DFT results

With r²SCAN+rVV10, we obtain for Ni3Sn4(100)/NbC(100) an ideal work of separation (W_sep) of 2.58 J/m^2, a shortest film–substrate distance of 1.84 angstrom and a contact potential difference Φ(Ni3Sn4) − Φ(NbC) of 0.824 eV. Calculations on LaNiZn (space group C2/m) with r2SCAN yield an electronic DOS at the Fermi energy of 0.62 per eV per atom.